Simulation summary

r2SCAN shifted to the HSE06 gap predicts that Li3AuSe2 (lithium gold selenide) (#72) has a refractive index at 589 nm (along a) of 2.56, a refractive index at 589 nm (along b) of 2.52 and a refractive index at 589 nm (along c) of 2.46.
r2SCAN+rVV10 shifted to the HSE06 gap predicts that C9H9F3N2O3S (P21) has a refractive index at 589 nm (at 31° from c) of 1.57, a refractive index at 589 nm (along b) of 1.76 and a refractive index at 589 nm (at 41° from a) of 1.80.